First-principles data

1. 2H-WS2, Ta substitutional on W, growth conditions most conducive to defect formation: r2SCAN+rVV10 with HSE06 band edges defect formation enthalpy with the Fermi energy at midgap -0.57 eV
2. Ba3SrSb2O9 (P-1), Si on Sb's site, site 2i at 0.36 0.69 0.16, in the growth that favours it most: r2SCAN with HSE06 band edges defect formation enthalpy with the Fermi energy at midgap 1.74 eV
3. CdGaAsS (R3m), O substitutional on As, growth conditions most conducive to defect formation: r2SCAN with HSE06 band edges defect formation enthalpy with the Fermi energy at midgap 2.10 eV
4. CaAs2O6 (P-31m), O self-interstitial, growth conditions most conducive to defect formation: r2SCAN with HSE06 band edges (remark: further charges may be stable) defect formation enthalpy with the Fermi energy at midgap 3.33 eV